DFT results

formula	symmetry	case	functional	remark	result
Fe3Pd	Pm-3n	double counting: fixed, bands: r2scan, kelvin: 600	r2SCAN+DMFT at 600 K with a fixed double counting	-	spectral weight on magnetic ions normalised to the total at the poorer edge of the DMFT energy gap, assigned 0 if there is no gap or a broad band sets it 0.00 %; site-averaged persistent magnetic moment μ_Fe in DMFT 2.26 Bohr magnetons
CaMn4O8	P-1	-	r2SCAN+U	-	maximum magnetic moment on an individual atom 3.29 Bohr magnetons; saturation magnetization 0.00 T; min(E_non-FM) − EFM -25 meV per magnetic atom
Sc6PTe5	C2/m	-	r²SCAN	-	orbital-resolved DOS at EF for Sc 3d (eV⁻¹ per Sc atom) 0.97; orbital-resolved DOS at EF for P 3p (eV⁻¹ per P atom) 0.012; orbital-resolved DOS at EF for Te 5s (eV⁻¹ per Te atom) 0.002; orbital-resolved DOS at EF for Te 5p (eV⁻¹ per Te atom) 0.043
Ag2Cu5	I4/mmm	-	MACE-MPA-0 (machine-learned potential)	-	arithmetic mean of the Voigt and Reuss shear moduli 30.88 GPa; VRH Young's modulus 84.74 GPa; elastic modulus C11 153.8 GPa; elastic modulus C12 70.83 GPa; elastic modulus C13 106.4 GPa; elastic modulus C33 118.5 GPa
Zr7O8N4	P1	-	r²SCAN	-	G-modulus 88.7 GPa; E 234 GPa; Poisson's ratio (μ) 0.32; calculated density 5.87 g/cm3; bulk modulus 216 GPa; universal elastic anisotropy index 0.37
CsV(SO4)2	R-3	-	r2SCAN+U	-	vanadium site moment 1.58 Bohr magnetons
Sr2GaSbTe5	Cmc2_1	-	r2SCAN+rVV10	-	incompressibility 37 GPa
6H-RbZnF3	-	-	HSE06	-	calculated band gap Eg 6.74 eV
ordered Sc0.5Al0.5N	P-4m2	ε_biax = +2% in the (110) plane	GGA-PBEsol	-	volume 12.4 A^3/atom
C16H30N2NiO10	P-1	-	r2SCAN+rVV10 shifted to the HSE06 gap	-	static index of refraction (electronic only) 1.63; high-frequency relative permittivity 2.65; n(589 nm) 1.65; double refraction at long wavelengths 0.128; birefringence value (Δn) at λ = 589 nm 0.141; Abbe number (νd) 42
ScNbCo2Bi2	Pmn21	-	r²SCAN	-	number of electrons in occupied 6s states per Bi atom 1.6; band center ε_6s − E_VBM of occupied Bi states -11.55 eV; number of electrons in occupied 6p states per Bi atom 3.7; band center ε_6p − E_VBM of occupied Bi states -3.43 eV
Ca4V2O9	P-3c1	holes	r2SCAN + SOC	The holes are so heavy that they may hop rather than move in bands, which the calculation assumes	Seebeck coefficient α for a doping density of 1e+18/cm³ at 300 K 821 uV/K; Seebeck coefficient α for a doping density of 1e+19/cm³ at 300 K 623 uV/K; Seebeck coefficient α for a doping density of 1e+20/cm³ at 300 K 424 uV/K; Seebeck coefficient α for a doping density of 1e+21/cm³ at 300 K 225 uV/K
Ta5Fe	P4/mmm	ε_biax = -2.4% in the (100) plane	r2SCAN+rVV10	-	volume 16.4 A^3/atom
MgRh5	P-62m	ε_biax = -1% in the (0001) plane	GGA-PBEsol	-	electronic DOS in a window of about ±0.2 eV centered on the Fermi energy 1.206 states/eV per atom; strain energy Es 3.799 meV per atom; mean in-plane stress σ∥ (positive = tensile) -4.361 GPa
AgCu9	C2/m	-	HSE06	-	calculated band gap Eg 0.00 eV
Ca5DyFeTi5Si6O30	P1	-	r2SCAN+U	-	formation energy -3.31 eV/atom